Computed values

1. orthorhombic RhBaH$_3$ in C222$_1$, #20: HSE06 hybrid DFT calculated minimum vertical gap between the valence and conduction bands 1.45 eV, bandgap calculated with spin–orbit coupling (SOC) 1.41 eV
2. monoclinic PuSmK$_2$Te$_4$ in P2/m, #10: r²SCAN+rVV10 (remark: 4f levels left out) calculated minimum vertical gap between the valence and conduction bands 0.93 eV, bandgap calculated with spin–orbit coupling (SOC) 0.70 eV